DFT results

PBEsol predicts that B2 MnZn (remark: other calculations of this phase find no net moment) has a magnetic moment of 2.78 μB/formula unit. r2SCAN+rVV10 predicts that HgIn2PaBr6 (C2) has a net moment of 1.0 μB per formula unit. r2SCAN+rVV10 gives Ba4SrO5 (I4/m) a net moment per formula unit of 0.00 μB. r2SCAN gives VRhIrZn (F-43m) a magnetic moment of 1.01 μB/formula unit. HSE12s gives HfZrVSe6 (R3) (remark: another spin order may be lower) a total magnetic moment per formula unit of 1.75 μB. optB86b-vdW gives germanium ditelluride (R-3m) a magnetic moment of 0.00 μB/formula unit. B3LYP predicts that holmium orthoferrite (Pnma) (remark: in its own antiferromagnetic order; 4f moments left out) has a magnetic moment per formula unit of 0.00 μB. r2SCAN predicts that epsilon-Cu3Sn (Pmmn) has a total spin moment of 0.00 μB/formula unit. r2SCAN predicts that NaLi3B4O8 (P1) has a magnetic moment of 0.00 μB/formula unit. r2SCAN gives Ir32ZnAl31 (Im-3m) a magnetic moment per formula unit of 0.00 μB. r2SCAN predicts that CrWO3F3 (R3) has a magnetic moment of 0.00 μB per formula unit. r2SCAN predicts that Zn3Mn3Se2Te4 (P3m1) (remark: another spin order may be lower) has a total spin moment of 14.98 μB per formula unit.